According to r2SCAN meta-GGA, the (115) face of Ho₂HgPb₃ (Amm2, orthorhombic) has a surface energy per unit area of 0.73 J/m2.
At the r2SCAN meta-GGA level, NiGeP (Pmn2₁, orthorhombic) shows an elastic stiffness constant C11 of 169 GPa, an elastic stiffness constant C12 of 124 GPa, an elastic stiffness constant C13 of 44.0 GPa, an elastic stiffness constant C22 of 269 GPa, an elastic stiffness constant C23 of 68.8 GPa and an elastic stiffness constant C33 of 334 GPa.
According to r2SCAN meta-GGA, Lu₃Y₅O₁₂ (P1, triclinic) has an electron effective mass for density of states calculations of 0.51 m_e, a conduction-band effective DOS at 300 K of 9.3e+18 cm⁻³, an E_CB2 − E_CB1 of 0.54 eV, a m_h* of 5.0 m_e, a valence band DOS mass of 5.8 m_e and a 300 K effective density of valence-band states N_V of 3.5e+20 cm⁻³.
At the PBE0 level, InGaTe₃ (Cmc2₁, orthorhombic) shows a calculated VBM–CBM gap of 1.67 eV.
At the r²SCAN+rVV10 level, In₄BiAs₃ (I4̄2m, tetragonal) shows a calculated VBM–CBM gap of 0.00 eV.
At the r²SCAN with HSE06 band edges level, a Mn atom occupying a Sn lattice site in Bi₁₂SnO₂₀ (I23, cubic) (remark: Its formation energy is below zero at every Fermi level, so either the crystal takes up this defect in bulk, or a competing phase that would limit it isn't listed) shows a FWHM at 300 K of the luminescence from hole capture by a centre of charge -2 of 0.64 eV.
According to r²SCAN+rVV10, the cubic ZnS(110)/La₂Si₂O₇(011) interface has an interfacial work of separation of 0.854 J/m2, a shortest distance across the interface of 1.98 Å and a dipole potential step across the interface of 2.74 eV.
According to r2SCAN meta-GGA, Sr2NiPdIn4 (Amm2) has a 3d orbital population per Ni atom (occupied states) of 9.0, an occupied Ni 3d band center relative to the Fermi level of -1.47 eV, a 4d orbital population per Pd atom (occupied states) of 9.4, an occupied Pd 4d band center relative to the Fermi level of -3.21 eV, a 5s orbital population per In atom (occupied states) of 1.3 and an occupied In 5s band center relative to the Fermi level of -5.61 eV.
At the r²SCAN + SOC level, RbGeIO₆ (P312, trigonal) shows a valence-band spin splitting of 9 meV and a spin-splitting energy ΔE (CB) of 0.00 meV.
At the r2SCAN meta-GGA level, Ca₂HfRh₄As₃ (P4̄m2, tetragonal) shows a ħω_p (intraband, unscreened) of 2.80 eV, a minimum unscreened plasma energy over polarizations of 2.61 eV, a lowest plasmon energy of 16.72 eV, a fraction of incident sunlight absorbed by an opaque specimen of 51 %, a daylight transmittance of a 10 nm film of 32 % and a hyperbolic bandwidth of 0.00 eV.
According to EAM (force field), Au₇Pb (Fm3̄m, cubic) has a v_L (polycrystal) of 2.940 km s⁻¹, a speed of sound (shear waves, polycrystal) of 0.999 km s⁻¹ and a Debye characteristic temperature from elastic data of 128.0 K.
At the r2SCAN meta-GGA level, W₃VMn₈ (P3m1, trigonal) (+1.2% equibiaxial strain in (0001)) shows a cell length a of 4.722 Å, a lattice parameter c of 7.561 Å, a calculated density of 11.85 g cm⁻³, an average nearest-neighbor distance of 2.429 Å, a shortest bond length from Mn to its first coordination sphere of 2.260 Å and a maximum first-shell bond length around manganese of 2.760 Å.
According to r2SCAN meta-GGA, V2Co2Ir2ZnAl (P-4m2) has a main component V_zz of the EFG tensor at Co of 0.68 ×10²¹ V/m², a Co NQCC (absolute value) of 6.93 MHz, a highest ν_NQR(Co) of 1.45 MHz, a main component V_zz of the EFG tensor at Zn of 0.18 ×10²¹ V/m² and a Zn-site field-gradient asymmetry parameter of 0.00.
At the EV93 level, GaAl₂P₃ (Cc, monoclinic) (ε_[100] = +2%, uniaxial) shows an orientationally averaged effective hole mass (harmonic average) of 0.350 m_e.
At the r²SCAN+rVV10 level, Cu(111) on MgTiO3(10−14) (ilmenite structure) (remark: this method failed a lab check: a work of adhesion's change between two substrates) shows an interfacial work of separation of 0.90 J/m2, a work of adhesion (capped at twice the metal surface energy) of 0.90 J/m2 and a Young–Dupré contact angle of 121 °.
At the GGA-PBEsol level, KGaGeS₄ (I4̄, tetragonal) (fixed KGaSnS₄ cell) shows a lowest q = 0 optical phonon frequency ν_opt (minus sign if imaginary) of 69.62 cm-1, a mean clamped-ion dielectric constant of 4.804, a long-wavelength index of refraction (isotropic average) of 2.192 and a birefringence (n_e − n_o) of -0.031.
According to HSE06 + SOC, p-type transport in SrAg₂MgF₆ (P2₁/c, monoclinic) (remark: The holes are so heavy that they may hop rather than move in bands, which the calculation assumes) has a maximum S²σ/τ at 300 K of 7.5 ×10¹⁰ W/(m K² s), a maximum S²σ/τ at 600 K of 6.6 ×10¹⁰ W/(m K² s) and a maximum S²σ/τ at 900 K of 5.4 ×10¹⁰ W/(m K² s).
At the r2SCAN meta-GGA level, CuGa₄ (Cmmm, orthorhombic) shows a density of states at the Fermi energy of 0.33 per eV per atom.
At the r2SCAN meta-GGA level, tungsten dinitride (P6̄m2, hexagonal) (+1.2% equibiaxial strain in (101̄0)) shows an E(ε) − E(0) of 7.503 meV per atom and a mean in-plane stress (negative in compression) of 10.33 GPa.
At the HSE06+D3(BJ) level, a Be atom occupying a Ga lattice site in hexagonal gallium(II) telluride (1 out of 16) shows a calculated energy of the lowest unoccupied state relative to the highest occupied state of 0.000 eV.
At the r2SCAN meta-GGA level, hexagonal tungsten disilicide (P6₂22, hexagonal) (+1% [11̄00] uniaxial strain, lateral dimensions fixed) shows a lowest q = 0 optical phonon frequency ν_opt (minus sign if imaginary) of 158.0 cm-1.
According to r²SCAN+rVV10, the (112̄0) face of K₆CoSe₄ (P6₃mc, hexagonal) (top layer K, then KSe, from the bulk band edges) has a surface ionization potential of 2.56 eV.
According to r²SCAN+rVV10, the Ca₃SnO(110)/ZnAl₂S₄(110) interface has an interfacial work of separation of 1.43 J/m2, a shortest distance across the interface of 1.80 Å and a dipole potential step across the interface of -2.14 eV.
At the r²SCAN+rVV10 level, La2Y2CBi2 (I4/mmm) shows an imaginary dielectric function ε_2 (interband only) at 3 eV of 10 and an imaginary dielectric function ε_2 (interband only) at 5 eV of 11.